DFT results

We ran r2SCAN+rVV10 on S₆SrU₂ (P3̄1m) and found that its Vzz(Sr) is 0.89 ×10²¹ V/m², its Sr-site field-gradient asymmetry parameter is 0.00, its magnitude of CQ(Sr) is 6.54 MHz, its highest-frequency Sr NQR line is 1.09 MHz, its Vzz(S) is -0.43 ×10²¹ V/m² and its S-site field-gradient asymmetry parameter is 0.28. When Ag₆F₁₂U (R3̄) is calculated with DFT (r2SCAN), the Vzz(Ag) is -4.34 ×10²¹ V/m² and the Ag-site field-gradient asymmetry parameter is 0.88. We ran DFT (r2SCAN) on La3PdN (Pnma) and found that its Vzz(N) is -0.33 ×10²¹ V/m², its N-site field-gradient asymmetry parameter is 0.43, its magnitude of CQ(N) is 0.161 MHz and its highest-frequency N NQR line is 0.138 MHz. We ran DFT (r2SCAN) on Fe₅RuTi₆ (Immm) and found that its Vzz(Ru) is 0.60 ×10²¹ V/m², its Ru-site field-gradient asymmetry parameter is 0.60, its magnitude of CQ(Ru) is 6.64 MHz and its highest-frequency Ru NQR line is 1.88 MHz. We ran DFT (r2SCAN) on BeSe₂Zn (Pna2₁) and found that its Vzz(Zn) is 0.43 ×10²¹ V/m², its Zn-site field-gradient asymmetry parameter is 0.74, its magnitude of CQ(Zn) is 1.26 MHz, its highest-frequency Zn NQR line is 0.349 MHz, its Vzz(Be) is 0.024 ×10²¹ V/m² and its Be-site field-gradient asymmetry parameter is 0.26. We ran r2SCAN+rVV10 on LiNpRb₂S₄ (P2/m) and found that its Vzz(Li) is -0.045 ×10²¹ V/m², its Li-site field-gradient asymmetry parameter is 0.64, its magnitude of CQ(Li) is 0.043 MHz and its highest-frequency Li NQR line is 0.023 MHz. We ran DFT (r2SCAN) on La2ZnTiO6 (R-3) and found that its Vzz(La) is 11.9 ×10²¹ V/m², its La-site field-gradient asymmetry parameter is 0.00, its magnitude of CQ(La) is 59.5 MHz, its highest-frequency La NQR line is 12.7 MHz, its Vzz(Zn) is 1.27 ×10²¹ V/m² and its Zn-site field-gradient asymmetry parameter is 0.00. We ran DFT (r2SCAN) on Mg₄Rh₂Sr (P4₂/mnm) and found that its Vzz(Sr) is 2.91 ×10²¹ V/m², its Sr-site field-gradient asymmetry parameter is 0.15, its magnitude of CQ(Sr) is 21.5 MHz, its highest-frequency Sr NQR line is 3.57 MHz, its Vzz(Mg) is 1.55 ×10²¹ V/m² and its Mg-site field-gradient asymmetry parameter is 0.42.